With r2SCAN, we obtain for monoclinic lithium gadolinium borate (space group P21/c) (at 300 K) a lattice heat conductivity of 1.9 W/m-K, a lattice thermal conductivity κl in the absence of isotopic disorder of 1.9 W/m-K, a lattice thermal conductivity at a grain size of 100 nm of 1.6 W/m-K, a lattice thermal diffusivity (D_lat) of 0.70 mm²/s, a CV per unit volume of 2.71 MJ/(m³ K) and a Cv-weighted anharmonic phonon linewidth as % of frequency of 5.7.
With r2SCAN, we obtain for Bi2CdGeO6 (space group Pbcn) (at 300 K) a lattice heat conductivity of 0.97 W/m-K, a lattice thermal conductivity κl in the absence of isotopic disorder of 0.98 W/m-K, a lattice thermal conductivity at a grain size of 100 nm of 0.93 W/m-K, a lattice thermal diffusivity (D_lat) of 0.44 mm²/s, a CV per unit volume of 2.23 MJ/(m³ K) and a Cv-weighted anharmonic phonon linewidth as % of frequency of 6.2.
With r2SCAN, we obtain for Sr2CeO4 (space group Pbam) (at 300 K) a lattice heat conductivity of 6.3 W/m-K, a lattice thermal conductivity κl in the absence of isotopic disorder of 6.3 W/m-K, a lattice thermal conductivity at a grain size of 100 nm of 4.1 W/m-K, a lattice thermal diffusivity (D_lat) of 2.9 mm²/s, a CV per unit volume of 2.19 MJ/(m³ K) and a Cv-weighted anharmonic phonon linewidth as % of frequency of 2.3.
Calculations on Cu2InGaS4 (space group I-4) (at 300 K) with r2SCAN yield a lattice heat conductivity of 7.8 W/m-K, a lattice thermal conductivity κl in the absence of isotopic disorder of 7.8 W/m-K, a lattice thermal conductivity at a grain size of 100 nm of 3.3 W/m-K, a lattice thermal diffusivity (D_lat) of 4.1 mm²/s, a CV per unit volume of 1.89 MJ/(m³ K) and a Cv-weighted anharmonic phonon linewidth as % of frequency of 2.5.